Calculated properties

Task: estimate the r2SCAN result for Sr6Ga5N [R-3c].
Answer: E above hull 0.0 meV per atom, cohesive energy per atom 3.07 eV atom⁻¹, DOS at E_F 0.59 per eV per atom, γ_bare 16.6 mJ/(mol K²) and theoretical density 4.45 g/cm3
Measurements on it find a density of 4.4 g/cm³ (trigonal, calculated from X-ray cell).

Q: What does r2SCAN give for Ca5Cu2Sn5 [No. 71]?
A: The E above hull is 72 meV per atom, the cohesive energy per atom is 3.43 eV atom⁻¹, the DOS at E_F is 0.41 per eV per atom, the γ_bare is 11.5 mJ/(mol K²), the theoretical density is 4.99 g/cm3 and the SOC-corrected formation energy is -0.555 eV atom⁻¹.

Q: What does PBEsol+DMFT give for TiAg8 [No. 139]?
A: The electronic specific heat coefficient is 33.327 mJ/(mol K²).

Q: What does r2SCAN give for Na2Ca3B5O8(SO4)2(OH)2Cl [C2/c]?
A: The heat capacity at constant volume (50 K) is 86 J/(mol K), the heat capacity at constant volume (100 K) is 214 J/(mol K), the heat capacity at constant volume (200 K) is 380 J/(mol K), the heat capacity at constant volume (298 K) is 495 J/(mol K), the heat capacity at constant volume (600 K) is 676 J/(mol K) and the heat capacity at constant volume (1000 K) is 752 J/(mol K).